In the laboratory, TaC (Fm-3m, B1) shows a Sommerfeld coefficient of 3.2 mJ/(mol K²).
According to lab measurements, Au (Fm-3m, fcc) has a Sommerfeld coefficient of 0.749 mJ/(mol K²).